Task: estimate the PBEsol result for MgCdS2 (Cm, no. 8).
Answer: cell volume 756.6 Å³, number of formula units Z 8 and volume per atom 23.64 Å³

Q: What does r2SCAN give for Y3InN4 (R-3m, no. 166)?
A: The cell volume (hexagonal axes) is 339.3 Å³, the number of formula units Z is 3 and the volume per atom is 14.14 Å³.

Q: What does r2SCAN give for V6AlSn (Pm-3, no. 200)?
A: The cell volume is 120.6 Å³, the number of atoms in the cell is 8 and the volume per atom is 15.07 Å³.

Task: estimate the PBE result for hexagonal Na3P (P63/mmc).
Answer: cell volume (8 atoms) 189.1 Å³

Task: estimate the r²SCAN+U+rVV10 result for CuSiO3 (Pbca, no. 61).
Answer: cell volume (80 atoms) 852.0 Å³ and volume per atom 10.65 Å³

Task: estimate the rVV10 result for In2PbGeTe2 (Cm, no. 8).
Answer: cell volume (12 atoms) 435.3 Å³

Task: estimate the PBE result for RuNi2Si6 (P-3m1).
Answer: cell volume (9 atoms) 126.5 Å³

Task: estimate the PET-OMAD-S (machine-learned potential) result for In2Ga2AlAs5 (Imm2, no. 44).
Answer: cell volume 497.7 Å³, number of formula units Z 2 and volume per atom 24.88 Å³

Q: What does rigid-ion Morse (force field) give for Ge3SiO8 (R-3, no. 148)?
A: The cell volume (hexagonal axes) is 313.1 Å³, the number of atoms in the cell is 36 and the volume per atom is 8.698 Å³.

Q: What does PBE give for Cd4ZnTe5 (Imm2, no. 44)?
A: The cell volume (20 atoms) is 689.2 Å³.

Q: What does PBE give for ZnMnFe2O6 (R3, no. 146)?
A: The cell volume (hexagonal axes, 30 atoms) is 301.2 Å³.

Task: estimate the PBE+D3(BJ) result for NiO2 (Cmcm).
Answer: cell volume 111.8 Å³ and number of formula units Z 4

Task: estimate the r²SCAN+rVV10 result for RuIr3Sb3Te2S3 (R3, no. 146).
Answer: cell volume (hexagonal axes) 701.6 Å³, number of formula units Z 3 and volume per atom 19.49 Å³

Q: What does HSE06 give for Tl3AsSe3 (R3m, no. 160)?
A: The cell volume (hexagonal axes, Z = 3) is 648.7 Å³.

Q: What does MACE-MPA-0 (machine-learned potential) give for Ti2Sn (I4/mmm, no. 139)?
A: The cell volume (Z = 2) is 109.9 Å³.

Q: What does EAM (force field) give for PtCuAl3 (P3m1) (remark: doubtful: it relaxed to a cell whose proportions differ from the given one's by over 8%)?
A: The cell volume is 78.94 Å³ and the number of formula units Z is 1.

Task: estimate the r²SCAN+rVV10 result for Na2PdO2 (Immm, no. 71).
Answer: cell volume 132.7 Å³ and number of atoms in the cell 10

Q: What does vdW-DF3-opt1 give for TaPd (P4/nmm, no. 129)?
A: The cell volume is 64.95 Å³, the number of formula units Z is 2 and the volume per atom is 16.24 Å³.

Task: estimate the r²SCAN+rVV10 result for RbAgHfSeS2 (P2_1/m, no. 11).
Answer: cell volume 293.9 Å³ and number of formula units Z 2

Q: What does PET-OMat-S (machine-learned potential) give for Cd3PCl3 (Pm, no. 6)?
A: The cell volume is 226.4 Å³ and the number of atoms in the cell is 7.

Task: estimate the Tersoff (force field) result for SiGe (Cm, no. 8).
Answer: cell volume 358.9 Å³ and number of formula units Z 8

Task: estimate the HSE06 result for LaScO2Se (Cmcm, no. 63).
Answer: cell volume (20 atoms) 360.5 Å³ and volume per atom 18.02 Å³

Task: estimate the r2SCAN result for Pt2Zn (P2/m, no. 10).
Answer: cell volume 262.8 Å³ and number of formula units Z 6

Q: What does HSE06 give for Zn2ZrTiN4 (P2/m, no. 10)?
A: The cell volume is 84.31 Å³ and the number of atoms in the cell is 8.